Calculated properties

| formula | system | theory | maximum site-projected spin moment [μ_B] |
|---|---|---|---|
| rhombohedral europium oxyfluoride (0001) surface | 6.4-Å-thick slab | hybrid DFT (HSE06) | 5.916 |